Computed values

hexagonal BN by rev-vdW-DF2 → volume of the unit cell 35.91 Å³, number of atoms in the cell 4